First-principles data

At the r2SCAN with HSE06 band edges level, K_i in 4H-SiC (remark: further charges may be stable) shows an unpaired electron number in the q = +1 state of 0.00 and an unpaired electron number in the q = 0 state of 1.

According to r2SCAN with HSE06 band edges, Cu_i in cubic BaF2 has an unpaired electron number in the q = +2 state of 1, an unpaired electron number in the q = +1 state of 0.00, an unpaired electron number in the q = 0 state of 1 and an unpaired electron number in the q = -1 state of 0.00.

At the r2SCAN+rVV10 with HSE06 band edges level, O vacancy in WOBr4 [I4] (remark: further charges may be stable) shows an unpaired electron number in the q = +2 state of 0.00 and an unpaired electron number in the q = +1 state of 1.

According to r2SCAN+rVV10 with HSE06 band edges, Sn_In in Ba3In2P4 [C2/c, monoclinic] has an unpaired electron number in the q = +1 state of 0.00, an unpaired electron number in the q = 0 state of 1, an unpaired electron number in the q = -1 state of 0.00 and an unpaired electron number in the q = -2 state of 1.

According to r2SCAN with HSE06 band edges, Va_La in La4Zr3O12 [P1, triclinic] (site 1a at 0.1 0.27 0.57) (remark: further charges may be stable) has an unpaired electron number in the q = +3 state of 0.00, an unpaired electron number in the q = +2 state of 1, an unpaired electron number in the q = 0 state of 1, an unpaired electron number in the q = -1 state of 0.00 and an unpaired electron number in the q = -3 state of 0.00.